Computed values

Cd$_2$SeTe (P-4m2)
functional: DFT-PBE
cell volume: 132.1 Å³
number of atoms in the cell: 4

CuHg2GaTeS3 (P1)
functional: DFT-PBEsol
cell volume: 188.0 Å³
number of atoms in the cell: 8
volume per atom: 23.50 Å³

PtCuAl$_2$ (P-6m2)
functional: r2SCAN+rVV10
cell volume (Z = 1): 56.64 Å³

ZrTiSi$_2$ (Pmc2$_1$)
functional: SevenNet-l3i5 (machine-learned potential)
cell volume (8 atoms): 132.4 Å³

LiAgAl2S4 (I-4)
functional: r2SCANh
cell volume (16 atoms): 327.5 Å³

La2O (R-3m)
functional: DFT-r2SCAN
cell volume (hexagonal axes): 232.9 Å³
number of formula units Z: 3
volume per atom: 25.88 Å³

TaRu (Cmmm)
functional: DFT-PBEsol
cell volume (Z = 4): 123.9 Å³

SrNiAs$_2$ (Cmcm)
functional: DFT-PBEsol
cell volume: 310.4 Å³
number of formula units Z: 4

Ba$_2$Ru$_2$P$_2$N (C2/m)
functional: DFT-r2SCAN
cell volume: 287.0 Å³
number of atoms in the cell: 14
volume per atom: 20.50 Å³

Sn$_2$GeTe$_3$ (P-3m1)
functional: r2SCAN+SOC
cell volume: 182.4 Å³
number of atoms in the cell: 6

LiYTi$_2$O$_6$ (R3)
functional: SevenNet-l3i5 (machine-learned potential)
cell volume (hexagonal axes, Z = 3): 339.4 Å³
volume per atom: 11.31 Å³

MgPbSSe (R3m)
functional: DFT-PBE
cell volume (hexagonal axes): 286.2 Å³
number of formula units Z: 3